With DFT-r2SCAN, we obtain for Cd5HgMg2Li2 (P4mm, tetragonal) a V/N of 20 Å³ per atom.